Computed values

r2SCAN+rVV10 run on Cs2PbAc2S5 (R3m) finished: net magnetization = 0.00 μB per atom
HSE run on Cs₃NbO₄ (I4̄2m) finished: calculated smallest direct gap = 4.94 eV
r²SCAN run on rubidium germanium triiodide (R3c) finished: formation energy = -0.88 eV per atom
GGA-PBEsol run on MoGeSi (Fdd2) finished: lowest q = 0 optical phonon frequency ν_opt (minus sign if imaginary) = 123.7 cm-1